First-principles data

compound & space group & system & theory & remark & result \\
\hline
Dy(H2PO2)3 & C2/m & H vacancy, site 8j at 0.24 0.19 0.87 & HSE06 & By its imaginary polar vibration the perfect crystal would distort at 0 K, and these numbers are for the undistorted form; 4f levels left out & (0/1+) CTL above the VBM 3.03 eV; (0/1+) CTL below the CBM 3.70 eV; (1-/0) CTL above the VBM 3.87 eV; (1-/0) CTL below the CBM 2.86 eV \\
monoclinic Ge$_2$Se$_5$Sr$_2$ & P2$_1$/c & vacant selenium site (VSe), site multiplicity 4, Wyckoff letter e, coordinates 0.1 0.09 0.94 & HSE06 & further charges may be stable & (1+/2+) CTL above the VBM 0.38 eV; (1+/2+) CTL below the CBM 1.76 eV; (0/1+) CTL above the VBM 0.53 eV; (0/1+) CTL below the CBM 1.61 eV; (2-/0) CTL above the VBM 1.92 eV; (2-/0) CTL below the CBM 0.23 eV \\
monoclinic BiSe$_2$ & C2/m & phosphorus replacing selenium (PSe), site multiplicity 4, Wyckoff letter i, coordinates 0.39, 0, 0.93 & DD-RSH-CAM & - & (1-/3+) CTL above the VBM 0.55 eV; (1-/3+) CTL below the CBM 0.51 eV \\
Ga4SnSb2Se & I-42m & Se vacancy & r²SCAN+rVV10 with HSE06 band edges & - & (2-/0) CTL above the VBM 0.40 eV; (2-/0) CTL below the CBM 0.27 eV \\
Li2O2 & C2/m & F on O's site & DD-RSH-CAM & further charges may be stable & (1-/0) CTL above the VBM 4.16 eV; (1-/0) CTL below the CBM 3.90 eV \\
HfTiO4 & P2/c & interstitial Hf & HSE06 & - & (3+/4+) CTL above the VBM 3.64 eV; (3+/4+) CTL below the CBM 1.18 eV \\
tetragonal Ba$_4$O$_5$Sr & I4/m & nitrogen replacing oxygen (NO), 2b (0, 0, 0.5) & r²SCAN with HSE06 band edges & - & (1-/0) CTL above the VBM 2.25 eV; (1-/0) CTL below the CBM 1.23 eV \\
perovskite BaZrS3 & Pnma & interstitial H & r²SCAN+rVV10 with HSE06 band edges & - & (0/1+) CTL above the VBM 1.81 eV; (0/1+) CTL below the CBM 0.00 eV \\